Computed values

We ran DD-RSH-CAM on Na7BiO6 in R3 and found that its calculated band gap is 4.59 eV. We ran HSE06 on ordered Cd0.5Zn0.5Te in Pmc21, no. 26 (+1.5% shear strain between [100] and [001]) and found that its calculated band gap is 1.81 eV.